Simulation summary

We ran DFT (PBEsol) on Ba4Zn2O (P4/nmm) and found that its theoretical density is 5.34 g/cc, its E_compound − E_competing phases is 37 meV/atom and its total DOS at the Fermi energy is 0.62 per eV per atom.

We ran r2SCAN meta-GGA on CaNi6Sn6 (Immm, No. 71) and found that its ⟨ε2^inter⟩ (800–2500 nm) is 33.

When Ag2S (Cmcm, No. 63) is calculated with r²SCAN + spin-orbit coupling, the a-axis Seebeck coefficient αa (undoped, T = 900 K) is -590 μV K⁻¹, the Seebeck coefficient along b at zero doping and T = 900 K is 195 μV K⁻¹ and the Seebeck coefficient Sc of the undoped material at 900 K is -645 μV K⁻¹.

We ran PET-MAD-S 1.6 (machine-learned potential) on Ti2WP2 (P4/mbm) and found that its G_VRH is 81.09 GPa, its isotropic Young's modulus in the Voigt–Reuss–Hill (VRH) scheme is 209.6 GPa, its c11 is 276.2 GPa, its c12 is 131.9 GPa, its c13 is 129.5 GPa and its c33 is 201.6 GPa.

When In0.25Al0.75P/In0.3125Al0.1875Ga0.5P on AlP(001) is calculated with HSE06 + spin-orbit coupling, the conduction band step from In0.25Al0.75P to In0.3125Al0.1875Ga0.5P is 0.306 eV, the valence band step from In0.3125Al0.1875Ga0.5P to In0.25Al0.75P is -0.322 eV, the computed band gap Eg of In0.25Al0.75P is 2.065 eV and the computed band gap Eg of In0.3125Al0.1875Ga0.5P is 2.049 eV.

We ran MACE-MPA-0 (machine-learned potential) on a Na substitutional on Ca (Na_Ca) (site 1 of 3) in SrCa5O6 (C2/m, No. 12) (1 in 15) and found that its substitution energy E_sub is 3.43 eV.

We ran r2SCAN meta-GGA on TiAl2Si (P4_2/mmc, No. 131) and found that its magnetization M is 0.00 μB/atom.

When Ra(HF2)2 (Fddd, No. 70) is calculated with r2SCAN meta-GGA, the energy separation between the two highest valence bands is 0.00 eV.

When Sm2Si2O7 (P2_1/c, No. 14) is calculated with r2SCAN meta-GGA, the hole effective mass mh* at 18° from [100] is 2.4 m_e, the mh at 18° to the (001) plane normal is 5.9 m_e and the b-axis hole effective mass is 7.1 m_e.

We ran r²SCAN+rVV10 on magnesium tungstate (010)/germanium(111) and found that its work of interfacial separation is 0.355 J m-2, its minimum interfacial distance is 2.14 Å and its interface dipole (ID) is -0.519 eV.

We ran DFT (PBEsol) on WPtGe (Pnma, No. 62) and found that its lowest zone-center optical phonon frequency (negative if imaginary) is 55.69 cm^-1.

We ran r2SCAN meta-GGA on Cu3AlS4 (I-42m) and found that its nearest-neighbour bond length d(Al–S) is 2.26 Å and its nearest-neighbour bond length d(Cu–S) is 2.26 Å.

We ran r2SCAN meta-GGA on Y3Al3Si2 (Cmcm) and found that its modulus of rigidity (G) is 52.1 GPa, its Young's modulus is 128 GPa, its Poisson's ratio ν is 0.23, its theoretical density is 3.89 g/cc, its bulk modulus (K) is 77.8 GPa and its Ranganathan–Ostoja-Starzewski anisotropy index is 0.46.

We ran r2SCAN meta-GGA on Ca2AuZnSn2 (P-6m2) and found that its N(EF) is 0.49 per eV per atom.

We ran HSE06 + spin-orbit coupling on the CdSe0.125S0.875–indium phosphide heterointerface, pseudomorphic on InP(110) and found that its valence band step from InP to CdSe0.125S0.875 is -0.798 eV, its computed band gap Eg of CdSe0.125S0.875 is 1.971 eV and its computed band gap Eg of InP is 1.384 eV.

We ran RPA@PBEsol on MnP-type VS (remark: doubtful: it includes the strain energy of another functional's geometry) and found that its heat of formation is -1.09 eV per atom. Experimentally, VS (phase not stated) has a formation enthalpy of -188 kJ/mol (298 K).